DFT results

ε-indium monoselenide, atomically thin sheet, 3-layer by PBE+D3(BJ) => cleavage energy 0.3 J/m²
HfSSe (P3m1), atomically thin sheet, 2-layer by DFT (LDA) => cleavage energy 0.3 J/m²